Formula, Space group, Case, Theory, Remark, Dissociation barrier of adsorbed H₂O (r2SCAN) [eV], H₂O dissociation TS energy (r2SCAN) [eV]
Pr₃Ni, Pnma, (010) surface, r²SCAN, "on (010), next to Pr", 0.11, -0.765